DFT results

r2SCAN run on IrSi2 (Fm-3m), 193Ir Mössbauer spectrum finished: isomer shift (IS) at the Ir site relative to Ir metal = 1.21 mm/s, Ir quadrupole splitting = 0.00 mm/s
r2SCAN run on IrCo2O6 (P42/mnm), 193Ir Mössbauer spectrum finished: isomer shift (IS) at the Ir site relative to Ir metal = 0.43 mm/s